Simulation summary

Q: What does r2SCAN meta-GGA give for CaGa4As4 (space group P-3m1)?
A: The mean linear thermal expansion coefficient at 300 K within the full quasi-harmonic approximation (r2SCAN) is 9.5 10⁻⁶/K and the percentage of the positive CTE contribution offset by negative-Grüneisen modes at 300 K (r2SCAN) is 3 %.